Calculated properties

LiAg2IrCl8 (P2/m) by r2SCAN+rVV10 → formation enthalpy -0.90 eV/atom
Cs3HIBr (P2_1/m) by r2SCAN+rVV10 → formation enthalpy -1.34 eV/atom
SrAgIn3 (I4mm) by r2SCAN → formation enthalpy -0.42 eV/atom
Na4Bi3InTe8 (R-3m) by r2SCAN+rVV10 → formation enthalpy -0.65 eV/atom